First-principles data

- Ru$_2$AlSi (P4/mmm): DFT (PBEsol) (remark: doubtful: the cell and its end members may not have kept one structure) energy relative to the composition-weighted average of RuAl and RuSi in their Pm-3m forms -56.31 meV/atom